Computed values

[PBEsol] MgCd2Te3 (magnesium cadmium telluride) (Imm2, orthorhombic): bulk modulus = 40 GPa
[r2SCAN] BaHo4Si5O17 (P21/m, monoclinic): bulk modulus = 123 GPa
[r2SCAN+rVV10] Y2ZrS5 (yttrium zirconium sulfide) (Pnma, orthorhombic): bulk modulus = 93 GPa
[r2SCAN] Pt2AgZn6 intermetallic (C2/m, monoclinic): bulk modulus = 138 GPa
[r2SCAN] iron ditelluride (Pa-3, cubic): bulk modulus = 36 GPa
[r2SCAN] HoRh3Si2 (P6/mmm): bulk modulus = 194 GPa
[r2SCAN] MgNiGe2 (magnesium nickel germanide) (Cmcm, orthorhombic): bulk modulus = 94 GPa
[r2SCAN] Ba2Zn4In3Ga intermetallic (P-4m2, tetragonal): bulk modulus = 47 GPa
[r2SCAN] Ge(SeO3)2 (P21/c, monoclinic): bulk modulus = 44 GPa
[PBEsol] Ru4Ir5 (I4/mmm): bulk modulus = 371 GPa
[r2SCAN] Hf2ZnGa intermetallic (Amm2, orthorhombic): bulk modulus = 129 GPa
[r2SCAN+rVV10] PdPtS4 (palladium platinum sulfide) (C2/m, monoclinic): bulk modulus = 46 GPa
[PBEsol] SrPd2SiP (I4mm): bulk modulus = 115 GPa
[r2SCAN+rVV10] AgTe5 (silver telluride) (Cmcm, orthorhombic): bulk modulus = 52 GPa
[r2SCAN+U] Ba7La16Cu4Pt4SnO40 (P1, triclinic): bulk modulus = 116 GPa
[PBEsol] In3AlPSb3 (P3m1, trigonal): bulk modulus = 48 GPa
[r2SCAN] SrRh3Ga2 intermetallic (P6/mmm, hexagonal): bulk modulus = 134 GPa
[r2SCAN+U] BiTiNbO6 (P1): bulk modulus = 117 GPa
[PET-MAD-S 1.6 (machine-learned potential)] NaLiAgSb (sodium lithium silver antimonide) (F-43m, cubic): bulk modulus = 40 GPa
[r2SCAN] Cu7Ga intermetallic (Fm-3m, cubic): bulk modulus = 156 GPa
[r2SCAN] Ni5PdSe8 (nickel palladium selenide) (F-43m, cubic): bulk modulus = 92 GPa
[r2SCAN] pyrargyrite (silver thioantimonite): bulk modulus = 30 GPa
[r2SCAN] Ta4Mo3Pt intermetallic (Pmmm, orthorhombic): bulk modulus = 247 GPa
[r2SCAN] Sr3CdO4 (strontium cadmium oxide) (R-3c, rhombohedral): bulk modulus = 86 GPa